Calculated properties

[hybrid DFT (HSE06)] KHBr2 (R-3m, #166), ε_[1-100] = -1.2%, uniaxial: mean lateral strain ε_lat = 0.425 %
[r2SCAN+D3(BJ)] Sb2Se2Te (R3m, #160), ε_[1-100] = -2.4%, uniaxial: mean lateral strain ε_lat = 0.788 %
[DFT (r2SCAN)] chalcopyrite MgSiP2 (I-42d), -2.25% uniaxial strain along [001]: mean lateral strain ε_lat = 0.822 %
[hybrid DFT (HSE06)] chalcopyrite InAgSe2 (I-42d, #122), ε_[110] = -4.5%, uniaxial: mean lateral strain ε_lat = 1.559 %